First-principles data

## monoclinic C₃H₆S in P2₁/c, at a pressure of 3 GPa
rVV10 results
remark: doubtful
lattice parameter b: 3.796 Å